Calculated properties

With r2SCAN, we obtain for Zr3Ti2Al4 (C2/m, #12) a formation energy relative to the convex hull of 98 meV atom⁻¹, an atomisation energy per atom of 4.91 eV atom⁻¹, a DOS at the Fermi level of 0.52 per eV per atom, a Sommerfeld parameter γ from the bare DOS at EF of 10.98 mJ/(mol K²) and a crystallographic density Dx of 4.69 g/cm³. Calculations on InAl2P3 (Pmn21, #31) with PET-OMAD-S (machine-learned potential) yield a minimum optical phonon frequency ω_min at the Γ point (imaginary modes negative) of 57.44 cm-1, a direction-averaged CLTE at 300 K of 3.002 ppm/K, a Grüneisen parameter at 300 K of 0.425, a Cp at 300 K of 128.52 J/(mol K) and an entropy S at T = 298.15 K of 153.84 J/(mol K). Calculations on CoFeTa4O12 (Cmmm, #65) with r²SCAN+U yield a S_vib at 50 K of 29 J/(mol K), a S_vib at 100 K of 94 J/(mol K), a S_vib at 200 K of 236 J/(mol K), a S_vib at 298 K of 358 J/(mol K), a S_vib at 600 K of 628 J/(mol K) and a S_vib at 1000 K of 846 J/(mol K). With r2SCAN, we obtain for BiGa2S4 (P4/nnc) a S_vib at 50 K of 30.8 J/(mol K), a S_vib at 100 K of 79.8 J/(mol K), a S_vib at 200 K of 162.4 J/(mol K), a S_vib at 298 K of 222.6 J/(mol K), a S_vib at 600 K of 338.8 J/(mol K) and a S_vib at 1000 K of 426.3 J/(mol K). Calculations on MgCd3S4 (P-43m, #215) with r²SCAN+rVV10 yield an isochoric heat capacity CV at T = 50 K of 60.8 J/(mol K), an isochoric heat capacity CV at T = 100 K of 111.2 J/(mol K), an isochoric heat capacity CV at T = 200 K of 164.8 J/(mol K), an isochoric heat capacity CV at T = 298 K of 182.4 J/(mol K), an isochoric heat capacity CV at T = 600 K of 195.2 J/(mol K) and an isochoric heat capacity CV at T = 1000 K of 197.6 J/(mol K). Calculations on Sr7Sn(BO3)6 (R-3, #148) with r2SCAN yield a S_vib at 50 K of 54 J/(mol K), a S_vib at 100 K of 186 J/(mol K), a S_vib at 200 K of 435 J/(mol K), a S_vib at 298 K of 634 J/(mol K), a S_vib at 600 K of 1069 J/(mol K) and a S_vib at 1000 K of 1440 J/(mol K). Calculations on SrCu5As3 (Cmcm) with r2SCAN yield a formation energy relative to the convex hull of 1 meV atom⁻¹, an atomisation energy per atom of 3.66 eV atom⁻¹, a DOS at the Fermi level of 0.34 per eV per atom, a Sommerfeld parameter γ from the bare DOS at EF of 7.20 mJ/(mol K²) and a crystallographic density Dx of 6.99 g/cm³. With PBEsol+DMFT, we obtain for SrCaNi8Sn4 (I422) (+0.8% biaxial strain in the (110) plane) a linear specific heat coefficient γ of 26.63 mJ/(mol K²). With r²SCAN+U, we obtain for CrRhSnO6 (P42nm, #102) a formation energy relative to the convex hull of 67 meV atom⁻¹, a DOS at the Fermi level of 0.06 per eV per atom, a Sommerfeld parameter γ from the bare DOS at EF of 1.17 mJ/(mol K²), a crystallographic density Dx of 6.36 g/cm³ and a formation enthalpy with spin-orbit coupling of -1.633 eV atom⁻¹. Calculations on Mg3WO6 (R3, #146) with r²SCAN+U, harmonic, at constant volume yield a vibrational heat capacity Cv at 298 K from r2SCAN+U harmonic phonons of 182 J/(mol K). Calculations on amorphous Ta35Ti7Te58 oxide with r²SCAN+rVV10 (remark: a learned potential made the glass) yield a vibrational contribution to the entropy at 300 K of 2.67 k_B per atom and a zero-point vibrational energy of 66.4 meV atom⁻¹. With PBEsol, we obtain for Pt2AgGa (P4/mmm, #123) a minimum optical phonon frequency ω_min at the Γ point (imaginary modes negative) of 68.72 cm-1, a direction-averaged CLTE at 300 K of 11.47 ppm/K, a Grüneisen parameter at 300 K of 2.470, a Cp at 300 K of 99.32 J/(mol K) and an entropy S at T = 298.15 K of 157.52 J/(mol K). With r²SCAN, quasi-harmonic to first order, at constant pressure, with the electrons' part, if any, we obtain for Ti5B6 (Cmmm, #65) a r2SCAN isobaric heat capacity at 300 K of 190 J/(mol K). With r2SCAN, we obtain for HfRh5In4 (P4/mmm, #123) a formation energy relative to the convex hull of 33 meV atom⁻¹, an atomisation energy per atom of 4.95 eV atom⁻¹, a DOS at the Fermi level of 0.50 per eV per atom, a Sommerfeld parameter γ from the bare DOS at EF of 11.7 mJ/(mol K²), a crystallographic density Dx of 11.51 g/cm³ and a formation enthalpy with spin-orbit coupling of -0.637 eV atom⁻¹. Calculations on Ge3As2Te6 (R3m, #160) with r²SCAN+rVV10 yield a formation energy relative to the convex hull of 21 meV atom⁻¹, an atomisation energy per atom of 3.05 eV atom⁻¹, a DOS at the Fermi level of 0.08 per eV per atom, a Sommerfeld parameter γ from the bare DOS at EF of 2.0 mJ/(mol K²), a crystallographic density Dx of 6.21 g/cm³ and a formation enthalpy with spin-orbit coupling of -0.017 eV atom⁻¹. Measurements on Ge3As2Te6 (trigonal, R-3m) find a density of 6.29 g/cm³ (X-ray density). With r2SCAN, we obtain for CuIn4 (I4/mmm, #139) an atomisation energy per atom of 2.72 eV atom⁻¹, a DOS at the Fermi level of 0.34 per eV per atom, a Sommerfeld parameter γ from the bare DOS at EF of 3.95 mJ/(mol K²) and a crystallographic density Dx of 7.31 g/cm³. With PBEsol+DMFT, we obtain for K2TiRuC6 (Fm-3m, #225) a linear specific heat coefficient γ of 11.93 mJ/(mol K²). Calculations on Sc2Pd9Ag (P4/mmm) with r2SCAN yield a formation energy relative to the convex hull of 18 meV atom⁻¹, an atomisation energy per atom of 4.57 eV atom⁻¹, a DOS at the Fermi level of 0.85 per eV per atom, a Sommerfeld parameter γ from the bare DOS at EF of 24.0 mJ/(mol K²) and a crystallographic density Dx of 10.23 g/cm³. Calculations on Ba2V3O9 (P21, #4) with r²SCAN+U yield a S_vib at 50 K of 35 J/(mol K), a S_vib at 100 K of 99 J/(mol K), a S_vib at 200 K of 221 J/(mol K), a S_vib at 298 K of 316 J/(mol K), a S_vib at 600 K of 522 J/(mol K) and a S_vib at 1000 K of 690 J/(mol K). With r²SCAN+rVV10, we obtain for a-Te-Ge-Se-As (24 at.% Ge, 24 at.% Se and 10 at.% As, balance Te) (remark: a learned potential made the glass) a vibrational contribution to the entropy at 300 K of 5.35 k_B per atom and a zero-point vibrational energy of 23.3 meV atom⁻¹. With PBEsol+DMFT, we obtain for Ni4AuSn3 (P4/mmm, #123) a linear specific heat coefficient γ of 9.992 mJ/(mol K²). With r2SCAN, we obtain for Ni3Ir2 (R-3m, #166) a formation energy relative to the convex hull of 58 meV atom⁻¹, an atomisation energy per atom of 5.60 eV atom⁻¹, a DOS at the Fermi level of 1.04 per eV per atom, a Sommerfeld parameter γ from the bare DOS at EF of 12.20 mJ/(mol K²), a crystallographic density Dx of 14.98 g/cm³ and a formation enthalpy with spin-orbit coupling of 0.030 eV atom⁻¹. With r2SCAN, we obtain for GaAlP2 (R3m, #160) a S_vib at 50 K of 6.0 J/(mol K), a S_vib at 100 K of 23.2 J/(mol K), a S_vib at 200 K of 60.8 J/(mol K), a S_vib at 298 K of 92.0 J/(mol K), a S_vib at 600 K of 155.2 J/(mol K) and a S_vib at 1000 K of 204.8 J/(mol K). With PBEsol+DMFT, we obtain for Mg4TiAg (P4/mmm) a linear specific heat coefficient γ of 13.194 mJ/(mol K²).